Simulation summary

When Be<sub>2</sub>SnSiAs<sub>4</sub> in I-4, #82 is calculated with r²SCAN, the unit cell volume is 329.4 Å³, the number of atoms in the cell is 16 and the volume per atom is 20.59 Å³.

When CuAg<sub>2</sub>In in I4/mmm, #139 is calculated with TM, the unit cell volume is 131.4 Å³ and the number of formula units Z is 2.

We ran HSE on SrPd3O6 in Cmmm and found that its unit cell volume (Z = 2) is 237.4 Å³.

We ran GGA-PBEsol on HfVSe4 in R-3m and found that its unit cell volume (hexagonal axes, 18 atoms) is 371.5 Å³.

We ran r²SCAN+rVV10 on Th<sub>5</sub>GeSe<sub>4</sub> in Immm, #71 and found that its unit cell volume is 528.0 Å³ and its number of formula units Z is 2.

When MoRu<sub>3</sub>B<sub>4</sub> in P-6m2, #187 is calculated with r²SCAN, the unit cell volume (Z = 1) is 82.80 Å³ and the volume per atom is 10.35 Å³.

When CdZnTe2 in R3m is calculated with PBE+D3, the unit cell volume (hexagonal axes) is 382.0 Å³ and the number of atoms in the cell is 12.

We ran r²SCAN+rVV10 on YMg2PO6 in R-3 and found that its unit cell volume (hexagonal axes, Z = 3) is 306.9 Å³ and its volume per atom is 10.23 Å³.